Within r2SCAN, Sr2AgAu6Ge (space group C2/m) is found to have a DOS at EF of 0.32 per eV per atom.
LaY2As3 (space group #71) was studied in r²SCAN+rVV10, where its DOS at EF equals 0.068 per eV per atom.
anti-NiAs-type niobium nitride was studied in r2SCAN, where its DOS at EF equals 0.17 per eV per atom.
SrRh6Sn3Si (space group P-6m2) was studied in r2SCAN, where its DOS at EF equals 0.53 per eV per atom.
Within r2SCAN, Pd3Sn2Sb (space group Cmcm) is found to have a DOS at EF of 0.47 per eV per atom.
Within r²SCAN+U, CaLaCuFeO6 (space group #7) is found to have a DOS at EF of 0.15 per eV per atom.
Within r2SCAN, Y2ScAlN (space group #123) is found to have a DOS at EF of 0.48 per eV per atom.
Within r2SCAN, Ti4InGaC2 (space group #187) is found to have a DOS at EF of 0.30 per eV per atom.